Computed values

Calculations on CaSn(CO3)2 (R-3, no. 148) with HSE yield an ε_inf of 3.20, a frequency of the softest optical mode at the Brillouin-zone center of -24 1/cm and a highest Γ-point phonon frequency including LO–TO splitting of 1566 1/cm.
Calculations on Ba2HgS5 (Pnma) with r2SCAN+rVV10 and r2SCAN yield an electron polaron coupling constant α of 2.15, a stabilisation energy of the electron polaron of 54 meV, an electron effective mass including polaronic renormalisation of 1.5 m_e, a hole Fröhlich parameter α_h of 3.48, an E_bind of the hole polaron of 88 meV and a polaron-renormalised hole mass of 5.7 m_e.
Calculations on Ni15PtAl4 (P4/mmm, no. 123) with r²SCAN yield a mean atomic volume of 11 A^3/atom.
With r2SCAN+rVV10, we obtain for NaGaTeSe (Cc, no. 9) an electron effective mass m_e* along the b direction of 0.22 m_e, an electron effective mass at 20° from the c axis of 0.24 m_e and a m_e* (20° from a*) of 0.29 m_e.
With r2SCAN with HSE06 band edges, we obtain for the Sr_In defect in double perovskite Sr2InTaO6 (remark: further charges may be stable) a ZPL of the conduction-band-to-defect transition (initial charge state 0) of 4.72 eV, a d_FC (electron capture, initial charge state 0) of 1.50 eV, a ⟨ħω⟩ (e⁻ capture, initial q = 0) of 53 meV, a HR factor S, lower limit (e⁻ capture, charge state 0) of 28.2, a classical barrier height E_b for radiationless electron capture at defect charge 0 of 1.72 eV and a luminescence band maximum for radiative capture of an electron by the defect with charge 0 of 3.21 eV.
With r²SCAN, we obtain for Sr3Ca4Mg (P4/mmm) a visible light transmittance of a 10 nm film of 64 %, a hyperbolic bandwidth of 0.00 eV and an interband ε_2 averaged over 800–2500 nm of 21.
With r2SCAN+rVV10, against HSE06's band edges, we obtain for the Pd_Al defect in Al2GeTe (I-42d, no. 122) a defect donor level below the conduction band edge of 1.43 eV, an acceptor level position above E_v of 0.70 eV and an energy separation between the deepest defect level and the nearest band edge of 0.70 eV.
With r²SCAN, we obtain for Ca3PBrCl2 (P4/mmm, no. 123) a bulk modulus of 43 GPa.
Calculations on electrons in InGaF6 (R-3) with HSE06 + spin-orbit coupling yield a Seebeck coefficient at 900 K and a carrier concentration of 1e+18 cm⁻³ of -549 μV/K, a Seebeck coefficient at 900 K and a carrier concentration of 1e+19 cm⁻³ of -352 μV/K and a Seebeck coefficient at 900 K and a carrier concentration of 1e+20 cm⁻³ of -168 μV/K.
Calculations on Li2PbUO6 (R3, no. 146) with r2SCAN shifted to the HSE06 gap yield a refractive index for 589 nm light polarised normal to the c axis of 2.30 and a n (E ∥ c, λ = 589 nm) of 2.31.
Calculations on SiB2O5 (R32, no. 155) with r2SCAN+rVV10 yield a net magnetic moment μ of 0.0 μB/atom.
With DFT-LDA, we obtain for CaZn3SeTe3 (R3m, no. 160) (-0.8% biaxial strain in the (0001) plane) a mean atomic volume of 29 A^3/atom.